Computed values

WNb11 (Immm, #71), -1.5% uniaxial strain along [010] / DFT (r2SCAN) / longest W bond length in the first coordination shell 2.849 Å / avg. transverse strain εT 0.697 %